DFT results

compound  space group  theory  remark  total magnetic moment per formula unit [μB]
ZnPdCl4  C2/c, #15  r2SCAN meta-GGA  -  0.00
Mn2Co3Al  Cmmm, #65  HISS  -  11.46
FeAs2O  Pmc21  SOGGA  -  0.00
Cu2WBr6  R-3, #148  HSEsol  another spin order may be lower  2.00
Hf2Co3Ni4  C2/m, #12  r2SCAN meta-GGA  other calculations of this phase find no net moment  4.14
BaPr3O4N  Cmc21, #36  DFT (PBE)  4f moments left out  0.00
MnPt3  P4/mmm  DFT (PBE)  not the ground state  0.00
KCu2S2  Imm2, #44  r2SCAN meta-GGA  -  0.00
CaPdZn  Pnma, #62  BEEF-vdW  -  0.00
Mg2NiZn3  R-3m, #166  HSE06 hybrid DFT  -  0.00
FeNiIr6  P4/mmm, #123  r2SCAN meta-GGA  -  2.26
Te2O2F8  P-1  r²SCAN+D4  -  0.00
Y2TaPdS6  P21/c, #14  r²SCAN+rVV10  -  0.00
RbYPt4  R-3m  DFT (PBEsol)  -  0.00
Zr2ReNi  Fm-3m, #225  r2SCAN meta-GGA  -  0.00
olivine-type CaMnGeO4  -  r²SCAN+U+rVV10  -  0.00